Simulation summary

At the HSE06 level, rhombohedral NaUS₄ in R-3m, no. 166 shows a unit cell volume (hexagonal axes) of 416.5 Å³ and a number of atoms in the cell of 18.
At the r2SCAN level, hexagonal Sc₃Cu₂In₃ in P-62m, no. 189 shows a unit cell volume of 157.7 Å³ and a number of formula units Z of 1.
According to r2SCAN+rVV10, Tl3PaGe2Te6 in C2/m has a unit cell volume of 782.2 Å³ and a number of formula units Z of 2.
According to PBEsol, monoclinic ordered Zn₀.₇₅Hg₀.₂₅S₀.₂₅Se₀.₇₅ in Pm, no. 6 has a unit cell volume of 184.6 Å³, a number of atoms in the cell of 8 and a volume per atom of 23.07 Å³.
At the r2SCAN level, orthorhombic UCo₂Ni₂In in Imm2, no. 44 shows a unit cell volume (12 atoms) of 165.1 Å³.
According to PBE+D3(BJ), rhombohedral Mg₂SiSe₆S in R3, no. 146 has a unit cell volume (hexagonal axes, Z = 3) of 694.1 Å³ and a volume per atom of 23.14 Å³.
According to SevenNet-0 (machine-learned potential), Ti2ZrO6 in Immm has a unit cell volume (Z = 2) of 180.9 Å³.
At the r2SCAN level, rhombohedral KLi₂ThP₂ in R-3m, no. 166 shows a unit cell volume (hexagonal axes, 36 atoms) of 904.7 Å³.
According to PBE+D3(BJ), hexagonal AlB₅N₆ in P-6m2, no. 187 has a unit cell volume of 122.6 Å³ and a number of atoms in the cell of 12.
At the r2SCAN+D3(BJ) level, trigonal Zr₂PtS₄Se₂ in P3m1, no. 156 shows a unit cell volume of 200.4 Å³ and a number of formula units Z of 1.
At the r2SCAN+rVV10 level, tetragonal Y₈SnBi₅ in I-4, no. 82 shows a unit cell volume (Z = 2) of 815.9 Å³.
According to PBE, monoclinic NbW₂Mo in Pm, no. 6 has a unit cell volume (Z = 1) of 65.84 Å³.
At the r2SCAN+rVV10 level, monoclinic Mg₂HgSe₃ in Cc, no. 9 shows a unit cell volume (24 atoms) of 646.6 Å³.
According to r2SCAN+D3(BJ), trigonal Zn₂Al₂Se₃Te₂ in P-3m1, no. 164 has a unit cell volume of 223.6 Å³ and a number of formula units Z of 1.
According to r2SCAN+D4, In2GaAs3 in P3m1 has a unit cell volume of 157.7 Å³, a number of formula units Z of 1 and a volume per atom of 26.29 Å³.
At the PBEsol level, orthorhombic Ti₂N₂O in Cmc2₁, no. 36 shows a unit cell volume of 325.4 Å³ and a number of atoms in the cell of 20.
At the MEAM (force field) level, Ti3Al in Pmmn shows a unit cell volume of 135.7 Å³, a number of formula units Z of 2 and a volume per atom of 16.97 Å³.
According to PBEsol, tetragonal AlB₂N₂P in I-4m2, no. 119 has a unit cell volume of 111.6 Å³ and a number of formula units Z of 2.
According to LDA, K2RbBi in Fm-3m has a unit cell volume of 595.6 Å³, a number of atoms in the cell of 16 and a volume per atom of 37.22 Å³.
According to PBEsol, trigonal SbNO in P3₂, no. 145 has a unit cell volume of 148.9 Å³ and a number of atoms in the cell of 9.
According to r2SCAN, tetragonal Ti₂Ni₄GaAl in P4/mmm, no. 123 has a unit cell volume of 99.60 Å³ and a number of formula units Z of 1.
At the r2SCAN level, monoclinic La₂OSe₂ in P2₁/c, no. 14 shows a unit cell volume (20 atoms) of 530.0 Å³.
According to PBEsol, BaZnBe2O4 in P-62c has a unit cell volume (16 atoms) of 191.0 Å³.
According to r2SCAN, AlB4P4Sb in Imm2 has a unit cell volume (Z = 2) of 289.5 Å³.